DFT results

crystal & space group & method & result \\
\hline
ScAgS2 & P3m1 & HSE06 & unit cell volume 84.05 Å³; number of atoms in the cell 4 \\
cubic BRu3Ti & Pm-3m & PBEsol & unit cell volume (5 atoms) 64.56 Å³; volume per atom 12.91 Å³ \\
rhombohedral Al2GaO6Y & R3 & PBEsol & unit cell volume (hexagonal axes, 30 atoms) 300.7 Å³; volume per atom 10.02 Å³ \\
trigonal AsGaIn2Sb2 & P3m1 & LDA & unit cell volume 176.3 Å³; number of formula units Z 1 \\